DFT results

Q: What does WC give for Cr<sub>2</sub>Pt<sub>3</sub> (space group I4/mmm)?
A: The density of states within about 0.2 eV of the Fermi energy is 0.981 states/eV per atom and the spin polarization ratio near the Fermi energy is 13.65 %.

Task: estimate the r2SCAN+rVV10 result for C11H10N2O (space group Cc).
Answer: average atomic basin volume of carbon from Bader analysis 9.6 Å³, average atomic basin volume of hydrogen from Bader analysis 6.3 Å³, average atomic basin volume of oxygen from Bader analysis 17.4 Å³ and average atomic basin volume of nitrogen from Bader analysis 11.0 Å³

Q: What does r2SCAN+rVV10 give for Na<sub>4</sub>Au<sub>2</sub>BiSb (space group Amm2)?
A: The NN Au–Sb separation is 2.68 Å, the NN Au–Bi separation is 2.76 Å, the NN Na–Sb separation is 3.14 Å and the NN Na–Bi separation is 3.15 Å.

Task: estimate the MACE-MPA-0 (machine-learned potential) result for alpha-Ga2O3 (space group R-3c) (+2.4% biaxial strain in the (10-10) plane).
Answer: E<sub>strained</sub> − E<sub>unstrained</sub> 11.01 meV per atom and average in-plane normal stress (+ tensile, − compressive) 7.214 GPa

Task: estimate the r2SCAN+rVV10 result for C<sub>6</sub>H<sub>4</sub>CuN<sub>4</sub>O<sub>2</sub> (space group P2<sub>1</sub>/c).
Answer: magnetic moment 0.00 μB/atom

Q: What does r2SCAN with HSE06 band edges give for a silicon vacancy defect in pabstite (BaSnSi3O9) (in the growth that favours it most)?
A: The defect formation energy at mid-gap is 5.89 eV.

Q: What does r2SCAN+U shifted to the HSE06 gap give for Nd<sub>3</sub>Ti<sub>4</sub>O<sub>12</sub> (space group Pnma) (remark: 4f levels left out)?
A: The calculated absorption threshold measured from the band-gap energy is 0.17 eV, the optical absorption edge at 10 μm⁻¹ (direct transitions only) is 1.85 eV and the theoretical maximum power conversion efficiency of a 0.5 μm thick solar cell from direct absorption is 24.2 %.

Task: estimate the r2SCAN and r2SCAN+rVV10 result for BaZnOTe (space group P6<sub>3</sub>mc).
Answer: largest linear electro-optic coefficient 5.09 pm/V, largest product of the cubed refractive index and the Pockels coefficient 48.4 pm/V and highest n³r normalized by the relative permittivity in the field direction 5.19 pm/V

Task: estimate the DFT-r2SCAN result for Hf<sub>2</sub>CrB<sub>6</sub> (space group P6/mmm).
Answer: Hf-site V<sub>zz</sub> 9.37 ×10²¹ V/m², hafnium electric field gradient (EFG) asymmetry parameter 0.00, Hf NQCC (absolute value) 763 MHz, highest pure quadrupole resonance frequency of hafnium 164 MHz, Cr-site V<sub>zz</sub> 2.57 ×10²¹ V/m² and chromium electric field gradient (EFG) asymmetry parameter 0.00

Task: estimate the r2SCAN + SOC result for holes in CaTiGeO5 (space group C2/c).
Answer: thermopower at 600 K for a doping level of 1e+18 cm⁻³ 806 μV K⁻¹, thermopower at 600 K for a doping level of 1e+19 cm⁻³ 608 μV K⁻¹, thermopower at 600 K for a doping level of 1e+20 cm⁻³ 410 μV K⁻¹ and thermopower at 600 K for a doping level of 1e+21 cm⁻³ 215 μV K⁻¹

Task: estimate the DFT-r2SCAN result for MgIn<sub>2</sub>P<sub>12</sub>N<sub>22</sub> (space group Pm) (temperature: 300).
Answer: r2SCAN Boltzmann-transport lattice thermal conductivity κ<sub>l</sub> along the best-conducting direction at 300 K 31.02 W m-1 K-1, isotopically pure average lattice thermal conductivity at 300 K (r2SCAN, BTE) 19.45 W m-1 K-1, four-phonon contribution to the total scattering rate of heat-carrying phonons at 300 K (BTE, r2SCAN) 3.9 %, cutoff MFP giving half of the total lattice thermal conductivity at 300 K by the BTE with the r2SCAN meta-GGA 261.3 nm, aa component of the lattice thermal conductivity tensor at 300 K (BTE with r2SCAN force constants) 31.01 W m-1 K-1 and component of the lattice thermal conductivity tensor along b at 300 K (DFT-r2SCAN, BTE) 23.44 W m-1 K-1

Task: estimate the DFT-r2SCAN result for Zr<sub>2</sub>TaSiC<sub>4</sub> (space group P3m1).
Answer: softest optical mode frequency at q = 0 (negative if unstable) 58.67 cm^-1

Q: What does r2SCAN with HSE06 band edges give for Ni on Si's site in orthorhombic Ba2SiO4 (space group Pnma)?
A: The photoluminescence linewidth at 300 K for recombination of a valence-band hole with the defect in charge state -2 is 0.67 eV.

Q: What does r2SCAN+rVV10 give for NiGaTe<sub>2</sub> (space group I-42d)?
A: The absolute local spin moment on Ni including SOC is 0.40 μB and the total spin magnetic moment with spin-orbit coupling is 0.53 μB per formula unit.

Task: estimate the DFT-HSE06 result for Tl<sub>2</sub>Sr<sub>3</sub>I<sub>8</sub> (space group C2/m).
Answer: calculated direct gap E<sub>g</sub>^dir 4.47 eV, calculated band gap including spin-orbit coupling 3.85 eV and calculated smallest direct gap including spin–orbit coupling (SOC) 3.89 eV

Q: What does DFT-HSE06 give for Cd<sub>2</sub>OSe (space group I-42d)?
A: The magnetic moment is 0.00 μB/atom.

Q: What does DFT-PBEsol give for Zr<sub>4</sub>AgCu (space group Cmmm)?
A: The electron-phonon resistivity at 300 K is 30.4 μΩ-cm.

Q: What does r2SCAN + SOC give for hole carriers in Cs<sub>3</sub>BAs<sub>2</sub> (space group C2/c)?
A: The thermopower at 600 K for a doping level of 1e+18 cm⁻³ is 756 μV K⁻¹, the thermopower at 600 K for a doping level of 1e+19 cm⁻³ is 557 μV K⁻¹, the thermopower at 600 K for a doping level of 1e+20 cm⁻³ is 359 μV K⁻¹ and the thermopower at 600 K for a doping level of 1e+21 cm⁻³ is 163 μV K⁻¹.

Q: What does DFT-r2SCAN give for PuSnO (space group P4/nmm)?
A: The saturation magnetisation μ_0M_s is 0.91 T and the spin polarisation at the Fermi level is 86 %.

Q: What does r2SCAN+rVV10 give for Gd<sub>2</sub>GeCl<sub>2</sub> (space group P-3m1)?
A: The energy separation to the next valence band of the same spin is 0.00 eV.

Task: estimate the DFT-PBE result for cubic SiB<sub>6</sub>.
Answer: E<sub>f</sub> 0.46 eV/atom
Experimentally, SiB6 (phase not stated) has a formation enthalpy of -122 kJ/mol.

Task: estimate the r2SCAN+rVV10 result for Cd<sub>4</sub>ZnTe<sub>5</sub> (space group R3m) (at 300 kelvin).
Answer: cubic anharmonic force as a percentage of the harmonic force at classical thermal displacements 24, Γ<sub>4ph</sub> as a percentage of Γ<sub>total</sub> for heat-carrying phonons 28 and tunnelling contribution as a percentage of thermal conductivity 3

Q: What does DFT-HSE06 give for tetragonal CaTiO<sub>3</sub> (under uniaxial strain of -0.75% in the [001] direction)?
A: The calculated E<sub>g</sub> (direct) is 3.833 eV, the hole effective mass m<sub>h</sub>* harmonically averaged over directions is 1.719 m₀, the E<sub>strained</sub> − E<sub>unstrained</sub> is 0.716 meV per atom and the uniaxial normal stress (compression negative) is -2.503 GPa.
When unstrained CaTiO3 (orthorhombic perovskite, Pnma) is measured, the smallest direct gap is 3.5 eV (Gamma-Gamma, approximate).

Task: estimate the DFT-r2SCAN result for V<sub>2</sub>SiO<sub>5</sub> (space group P-1).
Answer: bulk modulus 159 GPa

Task: estimate the DFT-r2SCAN result for La<sub>3</sub>Mg<sub>3</sub>PtAu<sub>2</sub> (space group P-62m).
Answer: shear modulus 19.8 GPa, elastic modulus (E) 53.9 GPa, Poisson ratio 0.36, theoretical density 8.01 g/cc, bulk modulus 64.9 GPa and A^U 0.67

Task: estimate the DFT-HSE06 result for CdC<sub>4</sub>O<sub>4</sub>·2H<sub>2</sub>O (space group P2<sub>1</sub>/c).
Answer: calculated direct gap E<sub>g</sub>^dir 4.11 eV and calculated band gap including spin-orbit coupling 4.11 eV

Q: What does HSE12s give for Mg<sub>2</sub>NiCu (space group Fm-3m)?
A: The calculated band gap E<sub>g</sub> is 0.00 eV.

Task: estimate the TM result for SrZnSi (space group P63/mmc).
Answer: E<sub>f</sub> -0.43 eV/atom

Task: estimate the r2SCAN with HSE06 band edges result for C on O's site in orthorhombic-I HfO2 (space group Pbca) (site 8c at 0.13 0.71 0.37).
Answer: unpaired electron count at charge +4 0.00, unpaired electron count at charge +3 1, unpaired electron count at charge +1 1, unpaired electron count at charge 0 0.00, unpaired electron count at charge -1 1 and unpaired electron count at charge -2 0.00

Q: What does DFT-HSE06 give for ZnMn<sub>3</sub>O<sub>7</sub> (space group R-3)?
A: The calculated direct gap E<sub>g</sub>^dir is 3.45 eV.

Task: estimate the DFT-r2SCAN result for Sr2CaAu4Al3 (space group P-4m2).
Answer: average atomic basin volume of strontium from Bader analysis 19.8 Å³, average atomic basin volume of calcium from Bader analysis 13.9 Å³, average atomic basin volume of gold from Bader analysis 34.8 Å³ and average atomic basin volume of aluminum from Bader analysis 13.2 Å³

Q: What does DFT-r2SCAN give for alpha-Y<sub>2</sub>Si<sub>2</sub>O<sub>7</sub> (space group P-1) (under uniaxial strain of -1% in the [001] direction)?
A: The static dielectric constant κ is 12.6.